D023 HfAl₃ in I4/mmm, tetragonal; DFT-r2SCAN; G: 90 GPa; E-modulus: 215 GPa
Ba₃Rh(CN)₃ in P6₃/m, hexagonal; DFT-r2SCAN; G: 22 GPa; E-modulus: 57 GPa
MnSb₃(PO₄)₆ in P1, triclinic; r2SCAN+U; G: 38.2 GPa; E-modulus: 97.3 GPa; Poisson's coefficient ν: 0.27; theoretical density: 3.71 g/cm3; bulk modulus (K): 71.5 GPa; universal anisotropy index A^U: 0.82
mercury nickel oxide Hg₁₅Ni₁₃O₂₈ in P3̄, trigonal; DFT-r2SCAN; G: 26 GPa; E-modulus: 73 GPa
terbium palladium germanide TbPd₂Ge in Pnma, orthorhombic; DFT-r2SCAN; G: 45.1 GPa; E-modulus: 121 GPa; Poisson's coefficient ν: 0.34; theoretical density: 10.1 g/cm3; bulk modulus (K): 127 GPa; universal anisotropy index A^U: 0.21
BiSeCl in Pnma, orthorhombic; r2SCAN+rVV10; G: 14 GPa; E-modulus: 35 GPa
NiAs-type BeSe; DFT-r2SCAN; G: 21 GPa; E-modulus: 60 GPa
hafnium tin oxide Hf₃SnO₈ in P1, triclinic; DFT-r2SCAN; G: 91 GPa; E-modulus: 239 GPa
Hf5NbFe4 in P4/mmm; DFT-r2SCAN; G: 71.0 GPa; E-modulus: 183 GPa; Poisson's coefficient ν: 0.29; theoretical density: 12.2 g/cm3; bulk modulus (K): 142 GPa; universal anisotropy index A^U: 0.14
yttrium iron selenide Y₃FeSe in P2₁/m, monoclinic; DFT-r2SCAN; G: 28.4 GPa; E-modulus: 72.5 GPa; Poisson's coefficient ν: 0.28; theoretical density: 5.33 g/cm3; bulk modulus (K): 51.5 GPa; universal anisotropy index A^U: 1.3
Ba2SnTe2Se2 in P21/m; r2SCAN+rVV10; G: 14.5 GPa; E-modulus: 37.3 GPa; Poisson's coefficient ν: 0.28; theoretical density: 5.43 g/cm3; bulk modulus (K): 28.8 GPa; universal anisotropy index A^U: 1.1
Sc6Al2CO in Fm-3m; DFT-r2SCAN; G: 85.9 GPa; E-modulus: 203 GPa; Poisson's coefficient ν: 0.18; theoretical density: 3.35 g/cm3; bulk modulus (K): 107 GPa; universal anisotropy index A^U: 0.00